* Sr2Pd5Zn4 (Fmmm): r²SCAN zz component of the Sr electric-field-gradient tensor in its principal axis system -3.51 ×10²¹ V/m², η of the EFG at Sr 0.52, Sr quadrupolar coupling constant CQ (absolute value) 25.9 MHz, highest Sr NQR frequency 4.21 MHz, zz component of the Zn electric-field-gradient tensor in its principal axis system -7.44 ×10²¹ V/m², η of the EFG at Zn 0.34
* ZrNbGe (P4/nmm): r²SCAN zz component of the Zr electric-field-gradient tensor in its principal axis system -5.78 ×10²¹ V/m², η of the EFG at Zr 0.00, Zr quadrupolar coupling constant CQ (absolute value) 24.6 MHz, highest Zr NQR frequency 7.38 MHz, zz component of the Nb electric-field-gradient tensor in its principal axis system -0.26 ×10²¹ V/m², η of the EFG at Nb 0.00
* InHfNbO6 (P-31c): r²SCAN zz component of the In electric-field-gradient tensor in its principal axis system 1.43 ×10²¹ V/m², η of the EFG at In 0.00, In quadrupolar coupling constant CQ (absolute value) 26.7 MHz, highest In NQR frequency 4.45 MHz, zz component of the Hf electric-field-gradient tensor in its principal axis system 16.9 ×10²¹ V/m², η of the EFG at Hf 0.00
* Rb2SrMnI6 (#148): r²SCAN+U+rVV10 zz component of the I electric-field-gradient tensor in its principal axis system 21.0 ×10²¹ V/m², η of the EFG at I 0.05, I quadrupolar coupling constant CQ (absolute value) 349 MHz, highest I NQR frequency 105 MHz
* Sc4Ni2CuGa (#166): r²SCAN zz component of the Ni electric-field-gradient tensor in its principal axis system -0.16 ×10²¹ V/m², η of the EFG at Ni 0.00, Ni quadrupolar coupling constant CQ (absolute value) 0.633 MHz, highest Ni NQR frequency 0.316 MHz, zz component of the Cu electric-field-gradient tensor in its principal axis system 0.09 ×10²¹ V/m², η of the EFG at Cu 0.00
* Ti3RhP2 (#115): r²SCAN zz component of the Rh electric-field-gradient tensor in its principal axis system 5.02 ×10²¹ V/m², η of the EFG at Rh 0.00, zz component of the P electric-field-gradient tensor in its principal axis system -1.58 ×10²¹ V/m², η of the EFG at P 0.32
* Ba2CaCu2HgO6 (#123): r²SCAN+U zz component of the Ba electric-field-gradient tensor in its principal axis system 4.92 ×10²¹ V/m², η of the EFG at Ba 0.00, Ba quadrupolar coupling constant CQ (absolute value) 28.1 MHz, highest Ba NQR frequency 14.0 MHz, zz component of the Ca electric-field-gradient tensor in its principal axis system -1.12 ×10²¹ V/m², η of the EFG at Ca 0.00
* PtAuTeO6 (C2/c): r²SCAN zz component of the Te electric-field-gradient tensor in its principal axis system -15.7 ×10²¹ V/m², η of the EFG at Te 0.63
* Ca3Ga2Si (#62): r²SCAN zz component of the Si electric-field-gradient tensor in its principal axis system 1.43 ×10²¹ V/m², η of the EFG at Si 0.23
* La8RhGe5 (#82): r²SCAN zz component of the Rh electric-field-gradient tensor in its principal axis system -18.2 ×10²¹ V/m², η of the EFG at Rh 0.00
* CsK2MoS4 (#42): r²SCAN+rVV10 zz component of the Cs electric-field-gradient tensor in its principal axis system 12.7 ×10²¹ V/m², η of the EFG at Cs 0.66, Cs quadrupolar coupling constant CQ (absolute value) 1.06 MHz, highest Cs NQR frequency 0.216 MHz, zz component of the K electric-field-gradient tensor in its principal axis system -3.01 ×10²¹ V/m², η of the EFG at K 0.04
* BaMgAu2Ga (#119): r²SCAN zz component of the Ba electric-field-gradient tensor in its principal axis system 4.27 ×10²¹ V/m², η of the EFG at Ba 0.00, Ba quadrupolar coupling constant CQ (absolute value) 24.4 MHz, highest Ba NQR frequency 12.2 MHz, zz component of the Mg electric-field-gradient tensor in its principal axis system 0.36 ×10²¹ V/m², η of the EFG at Mg 0.00
* Cr4Ni15Ga (#123): r²SCAN zz component of the Ga electric-field-gradient tensor in its principal axis system 0.10 ×10²¹ V/m², η of the EFG at Ga 0.00, Ga quadrupolar coupling constant CQ (absolute value) 0.407 MHz, highest Ga NQR frequency 0.203 MHz
* C20H20N2O6 (#2): r²SCAN+rVV10 zz component of the N electric-field-gradient tensor in its principal axis system -6.97 ×10²¹ V/m², η of the EFG at N 0.06, N quadrupolar coupling constant CQ (absolute value) 3.45 MHz, highest N NQR frequency 2.63 MHz
* Ca4Pt2Cu (R-3m): r²SCAN zz component of the Cu electric-field-gradient tensor in its principal axis system 0.15 ×10²¹ V/m², η of the EFG at Cu 0.00, Cu quadrupolar coupling constant CQ (absolute value) 0.790 MHz, highest Cu NQR frequency 0.395 MHz
* HfNbNi6 (#187): r²SCAN zz component of the Hf electric-field-gradient tensor in its principal axis system -9.74 ×10²¹ V/m², η of the EFG at Hf 0.00, Hf quadrupolar coupling constant CQ (absolute value) 794 MHz, highest Hf NQR frequency 170 MHz, zz component of the Nb electric-field-gradient tensor in its principal axis system -6.00 ×10²¹ V/m², η of the EFG at Nb 0.00
* Sr3TiMo2O9 (#5): r²SCAN+U zz component of the Ti electric-field-gradient tensor in its principal axis system 0.69 ×10²¹ V/m², η of the EFG at Ti 0.17, Ti quadrupolar coupling constant CQ (absolute value) 4.11 MHz, highest Ti NQR frequency 0.879 MHz, zz component of the Mo electric-field-gradient tensor in its principal axis system -7.95 ×10²¹ V/m², η of the EFG at Mo 0.27
* Ba2Pd3P (Pmm2): r²SCAN zz component of the P electric-field-gradient tensor in its principal axis system -3.75 ×10²¹ V/m², η of the EFG at P 0.61
* Ba6As2PS (#14): r²SCAN+rVV10 zz component of the As electric-field-gradient tensor in its principal axis system 4.45 ×10²¹ V/m², η of the EFG at As 0.94, As quadrupolar coupling constant CQ (absolute value) 33.5 MHz, highest As NQR frequency 19.0 MHz, zz component of the P electric-field-gradient tensor in its principal axis system 2.01 ×10²¹ V/m², η of the EFG at P 0.42
* LaPd8Al4 (#139): r²SCAN zz component of the La electric-field-gradient tensor in its principal axis system -1.75 ×10²¹ V/m², η of the EFG at La 0.00, La quadrupolar coupling constant CQ (absolute value) 8.72 MHz, highest La NQR frequency 1.87 MHz, zz component of the Al electric-field-gradient tensor in its principal axis system 1.81 ×10²¹ V/m², η of the EFG at Al 0.02
* CsAc2F7 (#65): r²SCAN zz component of the Cs electric-field-gradient tensor in its principal axis system 6.54 ×10²¹ V/m², η of the EFG at Cs 0.85, Cs quadrupolar coupling constant CQ (absolute value) 0.543 MHz, highest Cs NQR frequency 0.107 MHz, zz component of the Ac electric-field-gradient tensor in its principal axis system 17.0 ×10²¹ V/m², η of the EFG at Ac 0.26
* RbAcSnSe3 (#11): r²SCAN+rVV10 zz component of the Rb electric-field-gradient tensor in its principal axis system -2.25 ×10²¹ V/m², η of the EFG at Rb 0.43, Rb quadrupolar coupling constant CQ (absolute value) 7.26 MHz, highest Rb NQR frequency 3.74 MHz, zz component of the Ac electric-field-gradient tensor in its principal axis system 12.6 ×10²¹ V/m², η of the EFG at Ac 0.82
* SrV3O8 (#12): r²SCAN+U zz component of the Sr electric-field-gradient tensor in its principal axis system -8.73 ×10²¹ V/m², η of the EFG at Sr 0.46, Sr quadrupolar coupling constant CQ (absolute value) 64.4 MHz, highest Sr NQR frequency 10.5 MHz
* YSiSe3 (#14): r²SCAN zz component of the Y electric-field-gradient tensor in its principal axis system -4.89 ×10²¹ V/m², η of the EFG at Y 0.79, zz component of the Si electric-field-gradient tensor in its principal axis system -3.57 ×10²¹ V/m², η of the EFG at Si 0.28
* Sc3Co8Zn (R3m): r²SCAN zz component of the Zn electric-field-gradient tensor in its principal axis system -0.15 ×10²¹ V/m², η of the EFG at Zn 0.00, Zn quadrupolar coupling constant CQ (absolute value) 0.433 MHz, highest Zn NQR frequency 0.130 MHz
* CaRh6SiP3 (#187): r²SCAN zz component of the Ca electric-field-gradient tensor in its principal axis system -1.07 ×10²¹ V/m², η of the EFG at Ca 0.00, Ca quadrupolar coupling constant CQ (absolute value) 1.05 MHz, highest Ca NQR frequency 0.226 MHz, zz component of the Si electric-field-gradient tensor in its principal axis system -0.22 ×10²¹ V/m², η of the EFG at Si 0.00
* C6H10NO5P (#2): r²SCAN+rVV10 zz component of the P electric-field-gradient tensor in its principal axis system -3.19 ×10²¹ V/m², η of the EFG at P 0.61, zz component of the N electric-field-gradient tensor in its principal axis system 2.29 ×10²¹ V/m², η of the EFG at N 0.10, N quadrupolar coupling constant CQ (absolute value) 1.13 MHz, highest N NQR frequency 0.878 MHz
* Cs3K2PuF9 (#164): r²SCAN+U zz component of the K electric-field-gradient tensor in its principal axis system -0.40 ×10²¹ V/m², η of the EFG at K 0.00, K quadrupolar coupling constant CQ (absolute value) 0.586 MHz, highest K NQR frequency 0.293 MHz
* AcOF (R-3m): r²SCAN zz component of the Ac electric-field-gradient tensor in its principal axis system 3.19 ×10²¹ V/m², η of the EFG at Ac 0.00, zz component of the O electric-field-gradient tensor in its principal axis system -0.24 ×10²¹ V/m², η of the EFG at O 0.00, O quadrupolar coupling constant CQ (absolute value) 0.151 MHz, highest O NQR frequency 0.045 MHz
* Ca4ZnIn3 (#123): r²SCAN zz component of the Zn electric-field-gradient tensor in its principal axis system 1.67 ×10²¹ V/m², η of the EFG at Zn 0.00, Zn quadrupolar coupling constant CQ (absolute value) 4.91 MHz, highest Zn NQR frequency 1.47 MHz
* TiTeSe (#156): r²SCAN+rVV10 zz component of the Ti electric-field-gradient tensor in its principal axis system -2.18 ×10²¹ V/m², η of the EFG at Ti 0.00, Ti quadrupolar coupling constant CQ (absolute value) 13.0 MHz, highest Ti NQR frequency 2.79 MHz, zz component of the Te electric-field-gradient tensor in its principal axis system -18.2 ×10²¹ V/m², η of the EFG at Te 0.00
* Na2SrMnBr8 (P2/m): r²SCAN+U+rVV10 zz component of the Na electric-field-gradient tensor in its principal axis system 0.38 ×10²¹ V/m², η of the EFG at Na 0.63, Na quadrupolar coupling constant CQ (absolute value) 0.949 MHz, highest Na NQR frequency 0.505 MHz, zz component of the Sr electric-field-gradient tensor in its principal axis system 5.52 ×10²¹ V/m², η of the EFG at Sr 0.30